Calculated properties

formula; space group; system; method; remark; result
orthorhombic NiSi; Pnma; -; r²SCAN; -; formation energy of the most stable exchange antisite pair 2.69 eV
La2Si2O7; P1; hole-type charge carriers; r2SCAN + SOC; The holes are so heavy that they may hop rather than move in bands, which the calculation assumes; "Seebeck coefficient α for a doping density of 1e+18/cm³ at room temperature 722 μV K⁻¹; Seebeck coefficient α for a doping density of 1e+19/cm³ at room temperature 524 μV K⁻¹; Seebeck coefficient α for a doping density of 1e+20/cm³ at room temperature 326 μV K⁻¹; Seebeck coefficient α for a doping density of 1e+21/cm³ at room temperature 129 μV K⁻¹"
SnRhHf; P-62c; -; r²SCAN; -; "Vzz at the Hf nucleus -12.0 ×10²¹ V/m²; quadrupole asymmetry parameter for hafnium 0.89; modulus of the hafnium nuclear quadrupole coupling e²Qq/h 981 MHz; max. NQR freq. (Hf) 192 MHz; Vzz at the Sn nucleus 6.55 ×10²¹ V/m²; quadrupole asymmetry parameter for tin 0.93"
C14 WBe2; P63/mmc; -; r²SCAN; -; B0 227 GPa
HgBe3S3Se; Pmm2; -; mBEEF; -; average electron effective mass 0.39 m0
NiZr3Ge3; C2/m; -; r²SCAN; -; total magnetic moment per atom 0.00 μB/atom
VZn2N3; Cmc21; temp. 300 K; r²SCAN; -; "a-axis phonon thermal conductivity κph 27 W/m·K; b-direction phonon thermal conductivity kph 27 W/m·K; lattice thermal conductivity along the c axis 29 W/m·K"
ZrCo2/silicon(110) Schottky junction; -; -; r2SCAN with HSE06 band edges; this method failed its lab check; "ΦBn 0.40 eV; ΦBp 0.72 eV"
Bi2BaSe4; Cmcm; -; r2SCAN+rVV10; -; "elastic stiffness C44 14.8 GPa; elastic stiffness C55 22.1 GPa; elastic stiffness C66 38.5 GPa"
Fe4O16As3; P-43m; -; r2SCAN+U; -; "⟨q_Bader⟩(Fe) 2.01 e; ⟨q_Bader⟩(As) 2.86 e; ⟨q_Bader⟩(O) -1.04 e"
bismuth oxyselenide (112) [I4/mmm] grown on boron nitride (110) [F-43m]; -; -; r2SCAN+rVV10 with HSE06 band edges; -; valence-band edge of the film above that of the substrate 2.74 eV
gold(100) [Fm-3m] deposited on silicon triboride (100) [Imma], lattice match 4; -; -; r2SCAN+rVV10; this method failed a lab check: work of separation; W_sep 3.01 J/m²